DFT results

According to DFT (r2SCAN), La11Pt4In9 (Cmmm) has a resistivity times mean free path along worst axis of 70.3 ×10⁻¹⁶ Ω m².
At the DFT (r2SCAN) level, Cs2Al(NO3)5 (P3_121) shows a field gradient Vzz (Al) of 0.57 ×10²¹ V/m², a field gradient's asymmetry (Al) of 0.62, a quadrupole coupling size (Al) of 2.01 MHz and a highest NQR line (Al) of 0.565 MHz.
According to hybrid DFT (HSE06), conduction electrons in CaTi5O11 (Pnma) has a Seebeck coefficient at 300 K (doping 1e+18 per cm³) of -670 μV/K, a Seebeck coefficient at 300 K (doping 1e+19 per cm³) of -472 μV/K, a Seebeck coefficient at 300 K (doping 1e+20 per cm³) of -276 μV/K and a Seebeck coefficient at 300 K (doping 1e+21 per cm³) of -102 μV/K.
According to DFT (r2SCAN), Ir2OsO6 (Pnnm) has a density of 11.65 g/cm³, an energy above competing phases of 12 meV/atom, a cohesive energy of 5.38 eV/atom and a states at Fermi level of 0.38 per eV per atom.
According to DFT (r2SCAN), cubic K2LiAlF6 has a shear modulus of 31.6 GPa, a Young's modulus of 80.1 GPa, a Poisson ratio of 0.27, a density of 3.15 g/cm³, a hydrostatic bulk modulus of 57.7 GPa and a universal anisotropy index of 1.4. In the lab, K2LiAlF6 (high-temperature form, P3m1) shows a density of 2.998 g/cm³ (single crystal, X-ray density, X-ray diffraction).
According to HSE12s, LaGa2Al2 (Fmmm) has a density of states within about 0.4 eV of the Fermi level of 0.390 states/eV per atom.
According to r2SCAN+rVV10 shifted to the HSE06 gap, K2BaI4 (C2/m) has a refractive index at 589 nm (at 21° from a) of 1.78, a refractive index at 589 nm (along b) of 1.79 and a refractive index at 589 nm (at 46° from c) of 1.81.
According to r2SCAN+DMFT at 600 K with a fixed double counting, WFeB (Pnma) (double counting: fixed, kelvin: 600) has a magnetic ions' share of the states at the poorer edge of the gap by DMFT, taken as 0 if there is no gap or a wide band sets it of 0.00 %.
At the an index that was given by hand level, Cu2CdGeSeS3 (Cm) (gap: HSE06, wavelength: 1550, height: 310) (remark: with an index that was given by hand) shows a least pitch of two waveguides at 1550 nm of 1289 nm and a highest principal refractive index at 1550 nm of 2.90.
At the DFT (r2SCAN) level, ScPt2In (P4/mmm) shows a states at Fermi level with spin-orbit coupling of 0.43 per eV per atom.
At the r2SCAN+U level, Co2FeSbO6 (R3) shows a net moment of 0.10 μB/atom.
According to DFT (r2SCAN), Pd2OCl2 (I41/amd) has a bulk over shear modulus of 4.16, a longitudinal sound speed of 3.82 km/s, a transverse sound speed of 1.63 km/s, a mean sound speed of 1.84 km/s, a Debye temperature of 202 K and a minimum lattice thermal conductivity of 0.53 W/(m K).
At the DFT (r2SCAN) level, PdTi4N3 (P6_3/mmc) shows a density of 6.38 g/cm³, an energy above competing phases of 56 meV/atom, a cohesive energy of 6.24 eV/atom and a states at Fermi level of 0.45 per eV per atom.
According to r2SCAN + spin-orbit coupling, silver metaborate (AgBO2) (I-42d) has a valence spin splitting of 94 meV and a conduction spin splitting of 0.00 meV.
At the r2SCAN, harmonic level, CaZn2N2 (P-3m1) shows a lowest optical phonon at Γ (negative if imaginary) by r2SCAN of 154 cm⁻¹, a highest phonon at Γ without the LO shift by r2SCAN of 463 cm⁻¹, a lowest phonon among the waves that double the cell (negative if imaginary) by r2SCAN of 93 cm⁻¹, a most imaginary phonon (negative, or 0 if there is none) by r2SCAN of 0 cm⁻¹, a top of the phonon spectrum by r2SCAN of 573 cm⁻¹ and a mean phonon frequency by r2SCAN of 290 cm⁻¹.
At the Boltzmann equation in r2SCAN level, Mg2Al3CrS8 (R-3m) shows a share of the lattice thermal conductivity that is tunnelling between modes at 300 K by the Boltzmann equation in r2SCAN of 3.45 % and a mean width of the phonons, as a share of their frequency, in r2SCAN at 300 K of 1.1 %.
According to r2SCAN+U, PbMoF5 (C2/c) has a hole mass (at 9° from a) of 39 m_e and a hole mass (along b) of 40 m_e.
According to DFT (r2SCAN), Zr5Sb3S (P6_3/mcm) has a mean phonon frequency (Zr) of 149 cm-1, a mean phonon frequency (Sb) of 135 cm-1 and a mean phonon frequency (S) of 280 cm-1.
According to HSE06+D3, C14H14Cl2N2O4Pt (C2/c) (at 4.5 GPa) (remark: doubtful) has a hole mass (harmonic mean over directions) of 2.837 m_e.
According to r2SCAN+rVV10, ThHTeBr (R3m) has a hole mass (in the ab plane) of 0.82 m_e and a hole mass (along c) of 2.9 m_e.
At the DFT (r2SCAN) level, Y3Zn3Si2 (Cmcm) shows a plasma frequency of 2.84 eV, a rms Fermi velocity of 3.89 ×10⁵ m/s, a resistivity times mean free path of 25.0 ×10⁻¹⁶ Ω m², a lowest plasma frequency of 2.17 eV, a highest plasma frequency of 3.74 eV and a resistivity times mean free path along best axis of 15.0 ×10⁻¹⁶ Ω m².
At the r2SCAN+rVV10 level, InSnSe3 (P-31m) shows a calculated least direct gap of 0.93 eV and a calculated band gap with spin-orbit coupling of 0.39 eV.
At the PBEsol+DMFT at 600 K with a fixed double counting level, Ni2Pd6B (Fm-3m) (double counting: fixed, bands: pbesol, kelvin: 600) shows a magnetic ions' share of the states at the poorer edge of the gap by DMFT, taken as 0 if there is no gap or a wide band sets it of 0.00 %.
At the r2SCAN+rVV10 level, NaLiIn2Cl4 (P1) shows a mean electron mass of 0.35 m_e.
According to hybrid DFT (HSE06), Pd2Au2Sn (I4/mmm) (remark: doubtful: it includes the strain energy of another functional's geometry) has an energy of formation of -0.37 eV/atom.
According to DFT (r2SCAN), LaRu2Ge2N (Fmmm) has a density of states within about 0.4 eV of the Fermi level of 0.487 states/eV per atom and a highest zone-centre vibration of the computed cell of 795.5 cm⁻¹.
According to r2SCAN + spin-orbit coupling, WMo2Te4Se2 (P3m1) (remark: The undoped crystal's own electrons and holes change the coefficient by 10 μV/K or more up to 10¹⁹ per cm³ at 600 K and up to 10²⁰ at 900 K, and the second set's often at heavier doping and lower temperature too. Those values, of which some even have their sign reversed, hang on the gap, and on giving electrons and holes the same relaxation time. r2SCAN usually makes a gap too narrow. HSE06 gives these bands a gap of 0.71 eV) has a undoped conductivity over relaxation time (a, 300 K) of 0.00031 ×10¹⁸ per Ω m s, a undoped conductivity over relaxation time (a, 600 K) of 0.086 ×10¹⁸ per Ω m s and a undoped conductivity over relaxation time (a, 900 K) of 0.70 ×10¹⁸ per Ω m s.
At the DFT (r2SCAN) level, YCoB4 (I4/mmm) shows an elastic constant (C11) of 455 GPa, an elastic constant (C12) of 82.5 GPa, an elastic constant (C13) of 68.3 GPa, an elastic constant (C33) of 477 GPa, an elastic constant (C44) of 137 GPa and an elastic constant (C66) of 146 GPa.
According to AM05, Na2LiPSe4(100) (I-4) (10.7 Å film) has a surface ionization energy of 5.25 eV.
At the hybrid DFT (HSE06) level, Cu2GaTlS4 (I-42m) shows a calculated band gap of 0.62 eV.
At the DFT (r2SCAN) level, Eu5Nb4O15 (P-3m1) shows a volume of 13.1 Å³/atom.
According to r2SCAN with HSE06 band edges, F on O's site in ZnGaON (Pca21) (in equilibrium with the phases into which the crystal would decompose) has a formation energy with Fermi level at valence band top (charge +1) of -1.50 eV and a formation energy with Fermi level at valence band top (charge 0) of 1.15 eV.